Simulation summary

At the HSE06 level, the C(1s) photoemission peak of Y₄C₃ in I-43d shows a binding energy below the valence band edge of 280.77 eV.

At the HSE06 level, Ba2SiOSe3 in P21/m shows a V/N of 30.8 Å³/atom.

At the r²SCAN level, Rb3Sr(PO4)2 in C2/m shows an avg. Bader vol. (Rb) of 25.2 Å3, an avg. Bader vol. (Sr) of 16.6 Å3, an avg. Bader vol. (P) of 2.8 Å3 and an avg. Bader vol. (O) of 17.4 Å3.

At the HSE06 level, Mn₅Fe in P-62m shows a V/N of 10.0 Å³/atom.

At the r²SCAN level, CrNi₆Rh₂ in C2/m shows an EFG tensor eigenvalue Vzz for Cr of 1.75 ×10²¹ V/m², an EFG asymmetry parameter η at the Cr site of 0.14, a magnitude of the Cr quadrupole coupling constant of 6.35 MHz, a highest Cr NQR frequency of 3.19 MHz, an EFG tensor eigenvalue Vzz for Rh of -2.34 ×10²¹ V/m² and an EFG asymmetry parameter η at the Rh site of 0.26.

According to PET-OMAD-S (machine-learned potential), SrBi₂O₆ in P-31m (remark: without LO-TO splitting) has a highest optical phonon frequency at Γ of 552 cm-1.

At the r²SCAN level, Sr₁₀(PO₄)₆S in P-3 shows a 298 K rms displacement ⟨u_c²⟩^(1/2) of sulfur atoms of 0.115 Å and a √⟨u_⊥c²⟩ of S at 298 K of 0.088 Å.

At the HSE06 level, BaTiSiO₅ in C2/c shows a calculated min. direct gap of 4.16 eV and a bandgap calculated with spin–orbit coupling (SOC) of 4.12 eV.

At the r2SCAN with spin–orbit coupling level, CoNi₂AuN in P4/mmm shows a Co orbital moment for magnetization along the c axis of 0.073 μB, a Ni orbital moment for magnetization along the c axis of 0.047 μB, a N orbital moment for magnetization along the c axis of -0.002 μB and an orbital moment of Ni for a-axis magnetisation of 0.027 μB.

According to GGA-PBEsol, MnPd2In in Fm-3m (-0.75% biaxial strain in the (001) plane) has a wavenumber of the lowest-lying optical phonon at the Brillouin zone centre (negative if imaginary) of 116.1 cm-1.

At the r2SCAN+rVV10 shifted to the HSE06 gap level, Cs₂RbBr₃ in P-3m1 shows a static index of refraction (electronic only) of 1.62, an optical dielectric constant of 2.61, a real refractive index (589 nm) of 1.64, a long-wavelength refractive-index anisotropy of 0.001, a 589 nm birefringence of 0.002 and an Abbe coefficient of 38.

According to r2SCAN+rVV10, the Amm2 BaTiO₃ (010)/F-43m GaP (110) interface has an ideal work of separation of 1.29 J/m², a smallest cross-interface atomic separation of 1.97 Å and an interface dipole potential of -1.81 eV.

According to r²SCAN, GdZn3O4 in P21/m has a mass per unit volume of 6.60 g/cc, a signed distance to the hull of all other phases (positive above) of 79 meV/atom, a crystal binding energy relative to isolated atoms of 4.58 eV/atom and an electronic density of states at the Fermi level N(EF) of 0.02 per eV per atom.

According to r2SCAN with HSE06 band edges, V_P in FePS in P2₁/c (remark: further charges may be stable) has a N_unpaired (q = 0) of 3 and a N_unpaired (q = -1) of 2.

According to r²SCAN, the Mössbauer hyperfine parameters of 155Gd in GdRhZn in Pnma has a δ(Gd) relative to the SmPd₃ source of 0.16 mm/s, an e²qQ for Gd of 2.45 mm/s, an EFG tensor eigenvalue Vzz for Gd of 5.57 ×10²¹ V/m² and an EFG asymmetry parameter η at the Gd site of 0.21.

At the r2SCAN+rVV10 level, an Au (100) contact to 1L WSi₂N₄ shows an energy per unit area to separate the interface into unrelaxed slabs of 0.487 J/m², a sheet-to-surface distance of 3.11 Å, a WF of the contact of 5.14 eV and a sheet-induced vacuum level shift of -0.786 eV.

According to Boltzmann equation in r2SCAN, Mg₄Sb₂O₉ in P-3c1 has a fraction of the phonon thermal conductivity carried by interband tunneling at 300 K (r2SCAN BTE) of 4.34 %, a κL,max/κL,min at 300 K (r2SCAN, BTE) of 1.05, a lattice contribution to the thermal conductivity along the least conducting axis at 300 K, calculated by solving the BTE with the r²SCAN functional of 10.78 W m-1 K-1, a r2SCAN BTE mode-averaged phonon linewidth normalized by frequency at 300 K of 1.14 %, a r2SCAN BTE lattice thermal conductivity at 300 K, averaged over x, y and z of 10.95 W m-1 K-1 and a direction-averaged κL (r2SCAN, 300 K, 20 nm grains) of 3.34 W m-1 K-1.

At the HSE06 level, Y₂ScInN₄ in Pmm2 shows a calculated minimum direct band gap of 1.867 eV.

According to HSE06, CuSeO₄·H₂O in P-1 has an optical dielectric constant of 2.97, a n of 1.72, an optical anisotropy Δn of 0.150, an optical reflectivity at photon energies below Eg of 0.071 and a clamped-ion polarisability of 9.14 Å³ per formula unit. Experimentally, CuSeO4·H2O (P-1) has a refractive index of 1.708 (at 589 nm, least principal value).

At the r2SCAN+rVV10 level, a (11-20)-oriented surface of CdZnTeSe in R3m (terminated by CdZnTeSe over CdZnTeSe, from the bulk band edges) shows an E_vac − E_VBM of 5.57 eV.

At the PET-OMAD-S+D3(BJ) (machine-learned potential) level, MgZn₅Te₆ in Pmm2 shows a wavenumber of the lowest-lying optical phonon at the Brillouin zone centre (negative if imaginary) of 32.47 cm-1, a Tr(κL)/3 at 300 K of 9.843 W m-1 K-1 and a lattice thermal conductivity (κxx + κyy + κzz)/3 at 300 K with one isotope per element of 10.21 W m-1 K-1.

According to r2SCAN with HSE06 band edges, Hᵢ in Li₈N₂Te in I4₁md (defect formation energy minimized over growth conditions) (remark: further charges may be stable) has a formation energy with the Fermi level at midgap of 0.56 eV.

According to r2SCAN+rVV10, I-42d CuGaS2(101) on I-42d ZnGeP2(101), fit 2 has a work of separation W_sep of 1.22 J/m² and a min. cross-interface atomic distance of 2.18 Å.

According to r²SCAN, neutral V_Mn in potassium manganese chloride (KMnCl₃) in I4/mcm (30-atom supercell) has a calculated E_LUMO − E_HOMO of 0.000 eV.